Computed values

* K2LaAcS4 (P2/m): r2SCAN+rVV10 electrons per atom (filled shells, K 3p) 6.0, band centre from the valence band top (filled shells, K 3p) -12.34 eV, electrons per atom (filled shells, La 5d) 1.7, electrons per atom (filled shells, La 4f) 0.2, band centre from the valence band top (filled shells, La 4f) -0.48 eV, electrons per atom (filled shells, Ac 6d) 1.8